According to r2SCAN, MnFe (#221) has a largest atomic moment of 3.26 μB, a magnetisation of 0.00 T, a size of the spin polarisation at Fermi level of 0.0 % and a lead of parallel spins over the best other order of -123 meV per magnetic atom.
According to r2SCAN, Zr3V5Co (Imma) (remark: the magnetic order is undecided) has a largest atomic moment of 1.17 μB, a magnetisation of 0.11 T and a size of the spin polarisation at Fermi level of 17 %.
At the r2SCAN level, Mg3TiCo4Ge4 (#6) shows a largest atomic moment of 0.87 μB, a magnetisation of 0.00 T and a size of the spin polarisation at Fermi level of 0.0 %.
According to r2SCAN+rVV10, Ba2EuO3 (#164) has a largest atomic moment of 6.57 μB, a magnetisation of 0.00 T, a size of the spin polarisation at Fermi level of 0.0 % and a lead of parallel spins over the best other order of -5 meV per magnetic atom.
According to r2SCAN, Mn3O(CN2)2 (#166) has a largest atomic moment of 4.15 μB, a magnetisation of 0.00 T and a lead of parallel spins over the best other order of -120 meV per magnetic atom.
According to r2SCAN, MnInAlS4 (#82) has a largest atomic moment of 4.22 μB, a magnetisation of 0.00 T and a lead of parallel spins over the best other order of -3 meV per magnetic atom.
At the r2SCAN level, HfCo2 (P63/mmc) shows a largest atomic moment of 1.54 μB, a magnetisation of 0.65 T and a size of the spin polarisation at Fermi level of 48 %.
According to r2SCAN, spinel CoRh2S4 has a largest atomic moment of 2.11 μB, a magnetisation of 0.00 T and a lead of parallel spins over the best other order of -101 meV per magnetic atom.
According to r2SCAN+U, Ca4NiO5 (#166) (remark: the magnetic order is undecided) has a largest atomic moment of 1.70 μB, a magnetisation of 0.18 T and a lead of parallel spins over the best other order of 0.0 meV per magnetic atom.
At the r2SCAN+rVV10 level, GdPdZnGa3 (#63) shows a largest atomic moment of 7.09 μB, a magnetisation of 0.00 T, a size of the spin polarisation at Fermi level of 0.0 % and a lead of parallel spins over the best other order of -17 meV per magnetic atom.
According to r2SCAN, SrOs2O7 (#63) has a largest atomic moment of 0.31 μB, a magnetisation of 0.00 T, a size of the spin polarisation at Fermi level of 0.0 % and a lead of parallel spins over the best other order of -38 meV per magnetic atom.
According to r2SCAN, VFeCo2 (#225) has a largest atomic moment of 3.13 μB, a magnetisation of 1.64 T, a size of the spin polarisation at Fermi level of 41 % and a lead of parallel spins over the best other order of 119 meV per magnetic atom.
According to r2SCAN+U, NiTeO4 (#113) has a largest atomic moment of 1.70 μB, a magnetisation of 0.00 T and a lead of parallel spins over the best other order of -17 meV per magnetic atom.
At the r2SCAN+rVV10 level, Mn6Ni16Si7 G-phase (remark: the magnetic order is undecided) shows a largest atomic moment of 3.81 μB, a magnetisation of 0.90 T and a size of the spin polarisation at Fermi level of 5 %.
At the r2SCAN+U level, CdFeF4 (#65) shows a largest atomic moment of 3.46 μB, a magnetisation of 0.00 T and a lead of parallel spins over the best other order of -1 meV per magnetic atom.
At the r2SCAN level, Zr2Cu3Al (#194) shows a largest atomic moment of 0.64 μB, a magnetisation of 0.29 T, a size of the spin polarisation at Fermi level of 26 % and a lead of parallel spins over the best other order of 40 meV per magnetic atom.